First-principles data

Formula; Theory; Result
rhombohedral strontium cyanamide (01-12) covered by hexagonal zinc oxide (11-20); r2SCAN+rVV10 with HSE06 band edges; "valence band discontinuity ΔE_v (positive if higher in ZnO) -0.816 eV; conduction band discontinuity ΔE_c (positive if higher in ZnO) -2.70 eV"
cubic magnesium aluminate (110) covered by orthorhombic barium zinc fluoride (010); r2SCAN+rVV10 with HSE06 band edges; "valence band discontinuity ΔE_v (positive if higher in BaZnF4) -2.16 eV; conduction band discontinuity ΔE_c (positive if higher in BaZnF4) -2.27 eV"